Calculations on monoclinic LuMoO$_{4}$ (C2/c) with r2SCAN+U yield a largest site-resolved magnetic moment of 0.49 Bohr magnetons, a net magnetization of 0.00 T and an energy gain of the FM state over the most stable alternative spin configuration of -3 meV per magnetic atom.